crystal  space group  functional  binding energy of the lowest direct exciton [eV]  energy of the lowest bright exciton [eV]  refractive index at 589 nm with excitons
CsAg3Se2  P-3m1, trigonal  HSE06+BSE  0.449  2.642  2.671